Calculated properties

compound, space group, method, remark, result
FrCs2TaO4, No. 121, LDA, -, unit cell volume (Z = 2) 388.7 Å³
In2GaAs3, No. 119, PBE, -, unit cell volume (12 atoms) 337.0 Å³; volume per atom 28.08 Å³
HgReCl6, R3, HSE06, -, "unit cell volume (hexagonal axes, Z = 3) 739.0 Å³; volume per atom 30.79 Å³"
BaBiAs, No. 11, LDA, -, unit cell volume 191.0 Å³; number of atoms in the cell 6
GaSbSe2Te, No. 160, PET-OMat-S+D3(BJ) (machine-learned potential), -, unit cell volume (hexagonal axes) 378.2 Å³; number of atoms in the cell 15
PbAs2O6, No. 162, r2SCAN+rVV10, -, unit cell volume (Z = 1) 113.4 Å³; volume per atom 12.60 Å³
HfMn3, P3m1, r2SCAN, -, unit cell volume (12 atoms) 186.7 Å³; volume per atom 15.56 Å³
Sr3Al3N5, P-1, r2SCAN, -, unit cell volume (22 atoms) 321.9 Å³; volume per atom 14.63 Å³
ScPt2Ni, No. 65, PBEsol, -, unit cell volume (8 atoms) 115.6 Å³; volume per atom 14.45 Å³
NiCo, Pm-3m, AM05, -, unit cell volume (Z = 1) 20.99 Å³
VCr, No. 74, LDA, -, unit cell volume 93.16 Å³; number of formula units Z 4
rock-salt beryllium telluride, -, r2SCAN, -, unit cell volume (8 atoms) 154.9 Å³; volume per atom 19.36 Å³
Na2Hg2Te3, I213, HSE06+D3, -, unit cell volume 936.3 Å³; number of formula units Z 4
KSnSb, No. 186, r2SCAN, -, unit cell volume (Z = 2) 220.7 Å³
Li2CoSn5, No. 5, r2SCAN, -, unit cell volume (Z = 4) 757.1 Å³
Sc6FeZn5, No. 71, PBEsol, -, unit cell volume (Z = 2) 416.0 Å³
KMnCl3, Pnma, r2SCAN+U, -, unit cell volume 497.8 Å³; number of formula units Z 4; volume per atom 24.89 Å³
VNi2Si2, No. 139, PET-OMat-S (machine-learned potential), -, unit cell volume (10 atoms) 124.4 Å³
C4H6N6Se3, C2/c, r2SCAN+D3(BJ), -, unit cell volume 947.5 Å³; number of atoms in the cell 76
C15 CaPd2, No. 227, r2SCAN, -, unit cell volume 451.0 Å³; number of atoms in the cell 24
fcc lanthanum, No. 225, PBE+D3, -, unit cell volume (4 atoms) 138.8 Å³; volume per atom 34.70 Å³
Tl2ZnGeTe4, I-42m, HSE06, -, unit cell volume 506.4 Å³; number of formula units Z 2
trigonal tellurium, -, r2SCAN, -, unit cell volume (3 atoms) 109.3 Å³
MgCoGe, No. 74, r2SCAN, -, unit cell volume (Z = 4) 173.4 Å³
TiNbCo4Al2, No. 25, PBEsol, -, unit cell volume (Z = 1) 100.2 Å³
magnesium metagermanate, No. 12, rigid-ion Morse (force field), -, unit cell volume 221.6 Å³; number of formula units Z 4; volume per atom 11.08 Å³
Co2Ni2GeSi3, No. 6, SevenNet-l3i5 (machine-learned potential), doubtful: it relaxed to a cell whose proportions differ from the given one's by over 8%, unit cell volume 98.38 Å³; number of atoms in the cell 8
Ba2AgAu6, No. 38, r2SCAN, -, unit cell volume 916.9 Å³; number of formula units Z 4
MgLa3S, No. 47, SevenNet-0 (machine-learned potential), doubtful: it relaxed to a cell whose proportions differ from the given one's by over 8%, unit cell volume (Z = 1) 153.7 Å³
Mo2Rh6Pt, No. 69, r2SCAN, -, unit cell volume 512.6 Å³; number of formula units Z 4
lithium iridate, No. 2, r2SCAN, -, unit cell volume 214.1 Å³; number of atoms in the cell 24
Sc3AsTe2, No. 166, PBEsol, -, "unit cell volume (hexagonal axes, 18 atoms) 410.9 Å³"